Calculated properties

Ca2(CN2)I2 (C2/m) by rev-vdW-DF2 => mass density 3.50 g/cc, ΔE vs. competing phases 15 meV per atom
CsRbPtAs2 (Cmcm) by r2SCAN+rVV10 => mass density 6.01 g/cc, ΔE vs. competing phases -15 meV per atom, cohesive energy 3.41 eV per atom
BiIrS3 (R-3) by rev-vdW-DF2 => mass density 7.50 g/cc
ReCl5 (C2/c) by r2SCAN+rVV10 => mass density 4.21 g/cc, ΔE vs. competing phases 25 meV per atom, cohesive energy 3.26 eV per atom [lab value: ReCl5 (monoclinic, P21/c): density = 3.9 g/cm³]
CrOF (I4/m) by r2SCAN+rVV10 => mass density 3.82 g/cc, ΔE vs. competing phases 111 meV per atom, cohesive energy 5.16 eV per atom
NaBiS2 (R-3m) by r²SCAN => mass density 5.15 g/cc, ΔE vs. competing phases -95 meV per atom, cohesive energy 3.20 eV per atom
K2CdSn4 (I-42m) by r²SCAN => mass density 4.17 g/cc, cohesive energy 2.36 eV per atom
rutile PtO2 (P42/mnm), no spin by r²SCAN => mass density 11.54 g/cc, cohesive energy 4.37 eV per atom, total DOS at the Fermi energy 0.27 per eV per atom [lab value: PtO2 (P-3m1): density = 10.2 g/cm³]
Li2CaMnF6 (R3) by PBE => mass density 2.85 g/cc, ΔE vs. competing phases 40 meV per atom, cohesive energy 4.61 eV per atom
LiAl3 (P4/mmm) by r²SCAN => mass density 2.24 g/cc, ΔE vs. competing phases 45 meV per atom, cohesive energy 3.14 eV per atom, total DOS at the Fermi energy 0.35 per eV per atom
MgCu4In (F-43m) by PBE => mass density 7.36 g/cc, cohesive energy 3.10 eV per atom, total DOS at the Fermi energy 0.46 per eV per atom
Mn2CoGa (R-3m) by PBE => mass density 8.13 g/cc, ΔE vs. competing phases 48 meV per atom, cohesive energy 3.96 eV per atom, total DOS at the Fermi energy 0.45 per eV per atom
SrCrSiO4 (C2/c) by r²SCAN => mass density 4.08 g/cc, ΔE vs. competing phases 87 meV per atom, cohesive energy 5.87 eV per atom
NbTe2Br2 (C2/m) by r2SCAN+rVV10 => mass density 5.75 g/cc, ΔE vs. competing phases 55 meV per atom, cohesive energy 3.63 eV per atom
CuGe2O3(PO4) (R3) by r2SCAN+rVV10 => mass density 4.18 g/cc, ΔE vs. competing phases 163 meV per atom, cohesive energy 4.96 eV per atom
La2I2Br (C2/m) by r2SCAN+D4 => mass density 5.29 g/cc, ΔE vs. competing phases 59 meV per atom
CuO (I4/mmm) by r²SCAN => mass density 6.35 g/cc, ΔE vs. competing phases 121 meV per atom, cohesive energy 4.02 eV per atom [lab value: CuO (monoclinic, C2/c): density = 6.4 g/cm³ (298 K), cohesive energy = 3.8272 eV per atom (0 K)]
Rb3K2Au4Cl (R-3m) by r²SCAN => mass density 5.96 g/cc, cohesive energy 2.56 eV per atom
Tl3Ag2Te6 (I4/mmm) by r2SCAN+rVV10 => mass density 7.69 g/cc, cohesive energy 2.76 eV per atom, total DOS at the Fermi energy 0.396 per eV per atom
TaP (P-6m2) by PBEsol => mass density 11.37 g/cc, mean nearest-neighbour distance 2.518 Å, cell length a 3.282 Å, cell length c 3.316 Å, Ta-site bond length averaged over the 6 nearest neighbours 2.518 Å [lab value: TaP (NbAs type, I41md): density = 10.9 g/cm³]
Pb2InSe2Br (Imm2) by r²SCAN => mass density 6.75 g/cc, ΔE vs. competing phases 74 meV per atom, cohesive energy 3.05 eV per atom, total DOS at the Fermi energy 0.01 per eV per atom
NaGaSi2 (I-42d) by PBE => mass density 3.08 g/cc, ΔE vs. competing phases 39 meV per atom, cohesive energy 3.23 eV per atom
K2NiCoF6 (P4/mmm) by r2SCAN+U => mass density 3.91 g/cc, ΔE vs. competing phases 0 meV per atom
ScOBr (Pmmn) by r2SCAN+rVV10 => mass density 3.87 g/cc, cohesive energy 5.93 eV per atom
TiNb3 (Fm-3m) by r²SCAN => mass density 7.60 g/cc, ΔE vs. competing phases 43 meV per atom, cohesive energy 5.95 eV per atom, total DOS at the Fermi energy 1.44 per eV per atom
CuZnMnO4 (Imma) by r2SCAN+U => mass density 5.72 g/cc
WFeP2 (P6_3/mmc), nonmagnetic calculation by r²SCAN => mass density 9.59 g/cc, cohesive energy 5.21 eV per atom, total DOS at the Fermi energy 0.55 per eV per atom
Ni5Ge2B (I4/mcm) by PBE => mass density 8.34 g/cc, cohesive energy 4.96 eV per atom, total DOS at the Fermi energy 0.30 per eV per atom
SrPtO3 (Cmcm) by vdW-DF3-opt2 => mass density 8.79 g/cc, ΔE vs. competing phases -25 meV per atom
Ga2O3 (Cmc2_1) by r2SCAN+rVV10 => mass density 4.43 g/cc, ΔE vs. competing phases 134 meV per atom, cohesive energy 4.94 eV per atom [lab value: Ga2O3 (C2/m): cohesive energy = 4.94 eV per atom (heats of formation); Ga2O3 (α (corundum), R-3c): density = 6.4762 g/cm³ (297 K, X-ray density)]
YPd2Si2 (I4/mmm) by r²SCAN => mass density 7.01 g/cc, cohesive energy 5.31 eV per atom, total DOS at the Fermi energy 0.42 per eV per atom
Si7Sb (I-42m) by PBE => mass density 3.02 g/cc, ΔE vs. competing phases 133 meV per atom, cohesive energy 4.19 eV per atom, total DOS at the Fermi energy 0.32 per eV per atom